PET-OMat-S (machine-learned potential) predicts that La3Si2C2 in I4/mmm has a volume of the unit cell (14 atoms) of 302.2 Å³.
LAK gives NaLiS in P4/nmm a cell volume of 104.0 Å³ and a number of atoms in the cell of 6.
r2SCAN predicts that AlGaZnO₄ in Cmcm has a unit cell volume of 285.9 Å³ and a number of formula units Z of 4.
r2SCAN gives In₂ThLa₅ in I4/mmm a volume of the unit cell (Z = 2) of 514.7 Å³ and a volume per atom of 32.17 Å³.
PBE+D3(BJ) predicts that CdI2-type HfS₂ has a cell volume V (Z = 1) of 64.58 Å³.
r2SCAN predicts that MoLaO₄ in P-1 has a unit cell volume (Z = 2) of 164.2 Å³ and a volume per atom of 13.68 Å³.
SevenNet-l3i5 (machine-learned potential) predicts that Au₃Sc₄ in R-3m has a unit-cell volume (hexagonal axes, 21 atoms) of 453.3 Å³.
LAK predicts that Rh₂MnMg in Fm-3m (remark: not the ground state) has a unit cell volume of 240.6 Å³, a number of atoms in the cell of 16 and a volume per atom of 15.04 Å³.
r2SCAN predicts that Zn₂SrKF₈ in I-4 has a conventional cell volume (24 atoms) of 361.7 Å³.
PBEsol gives TaHfVO₆ in P4₂nm a cell volume V of 205.5 Å³ and a number of atoms in the cell of 18.
PBEsol gives AlMo₄ in I4/m a unit cell volume (Z = 2) of 151.5 Å³ and a volume per atom of 15.15 Å³.
PET-OMat-S (machine-learned potential) gives Al₄NiIrRu₂ in R-3m a volume of the conventional unit cell (hexagonal axes) of 316.3 Å³ and a number of atoms in the cell of 24.
GAM gives IrSiS in P2₁/c a unit cell volume (12 atoms) of 195.4 Å³.
PBEsol gives AlGaN₂ in R-3m a conventional cell volume (hexagonal axes) of 106.1 Å³ and a number of formula units Z of 3.
r2SCAN gives Cu₉Ca₂CsAs₅ in P-6m2 a unit cell volume (17 atoms) of 305.8 Å³.
PET-OMat-S (machine-learned potential) gives PdCs₂H₂ in I4/mmm a volume of the unit cell of 282.5 Å³ and a number of formula units Z of 2.
r2SCAN+rVV10 predicts that C13H11ClO3 in P21 has a unit cell volume of 536.5 Å³, a number of atoms in the cell of 56 and a volume per atom of 9.580 Å³.
PBE predicts that Cd2SSe in R3m has a conventional cell volume (hexagonal axes) of 334.9 Å³ and a number of atoms in the cell of 12.
r2SCAN predicts that Ba3Si4Se in Pnma has a volume of the conventional unit cell of 1012 Å³, a number of atoms in the cell of 32 and a volume per atom of 31.62 Å³.
PBE gives Sr2OsH6 in Fm-3m a volume of the conventional unit cell (36 atoms) of 447.8 Å³ and a volume per atom of 12.44 Å³.
r2SCAN predicts that CaSbO₃ in P2₁/c has a unit cell volume (20 atoms) of 266.0 Å³.
r2SCAN+D4 gives C2H5S2Cl9 in P1 a cell volume V of 385.9 Å³, a number of atoms in the cell of 18 and a volume per atom of 21.44 Å³.
r2SCAN gives GaIn₂Cs₃Sb₁₂ in C2 a volume of the conventional unit cell of 1497 Å³, a number of formula units Z of 2 and a volume per atom of 41.58 Å³.
optB86b-vdW predicts that tolbachite (CuCl2) in C2/m has a conventional cell volume of 129.2 Å³ and a number of formula units Z of 2.
r2SCAN predicts that Rh₄Ti₂ScSb in I4/mmm has a volume of the conventional unit cell (Z = 2) of 250.7 Å³.
SevenNet-l3i5+D3(BJ) (machine-learned potential) gives AlIn₂N₃ in Imm2 a unit cell volume (12 atoms) of 165.5 Å³.
r2SCAN+rVV10 predicts that Ga₂Ca in P6₃/mmc has a unit cell volume of 124.0 Å³ and a number of formula units Z of 2.
r2SCAN predicts that Hg3ZnTe4 in Cmmm has a cell volume of 444.1 Å³ and a number of formula units Z of 2.
PBEsol gives EuGe₂ in P-3m1 a conventional cell volume of 67.02 Å³ and a number of atoms in the cell of 3.
r2SCAN+rVV10 gives Rb2In2As2O in C2/m a conventional cell volume (14 atoms) of 378.0 Å³.
r2SCAN gives cubic CoO in Fm-3m a cell volume V (8 atoms) of 75.68 Å³.
r2SCAN+rVV10 gives Li2GeSe3 in Cmc21 a volume of the conventional unit cell of 1704 Å³, a number of formula units Z of 12 and a volume per atom of 23.66 Å³.